DFT results

With r2SCAN+rVV10, we obtain for SrScBi3 (#57) a density of states at the Fermi energy including spin-orbit interaction of 0.47 per eV per atom. With DFT-r2SCAN, we obtain for La2Ir3ZnP4 (#115) a density of states at the Fermi energy including spin-orbit interaction of 0.33 per eV per atom and an E_coh (SOC) of 5.23 eV atom⁻¹. With r2SCAN+rVV10, we obtain for CdSn2As2 (#166) a density of states at the Fermi energy including spin-orbit interaction of 0.26 per eV per atom. Calculations on Sn3AsS2 (#139) with DFT-r2SCAN yield a density of states at the Fermi energy including spin-orbit interaction of 0.18 per eV per atom. With DFT-r2SCAN, we obtain for Nb6VAu (#65) a density of states at the Fermi energy including spin-orbit interaction of 0.88 per eV per atom. Calculations on K2TlCu2Cl6 (#12) with r2SCAN+U+rVV10 yield a density of states at the Fermi energy including spin-orbit interaction of 0.50 per eV per atom. Calculations on Ca5Au4Bi (P4/mmm) with DFT-r2SCAN yield a density of states at the Fermi energy including spin-orbit interaction of 0.50 per eV per atom. Calculations on MnNi2Ir (#123) with DFT-r2SCAN yield a density of states at the Fermi energy including spin-orbit interaction of 0.98 per eV per atom and an E_coh (SOC) of 4.86 eV atom⁻¹. Calculations on BaPtSi2 (#63) with DFT-r2SCAN yield a density of states at the Fermi energy including spin-orbit interaction of 0.50 per eV per atom. With r2SCAN+U+rVV10, we obtain for Tl3Mn2I8 (#12) a density of states at the Fermi energy including spin-orbit interaction of 0.33 per eV per atom. Calculations on SrRhSb (P21/c) with r2SCAN+rVV10 yield a density of states at the Fermi energy including spin-orbit interaction of 0.25 per eV per atom. Calculations on Zr2TiNi4Sb4 (#6) with DFT-r2SCAN yield a density of states at the Fermi energy including spin-orbit interaction of 0.40 per eV per atom.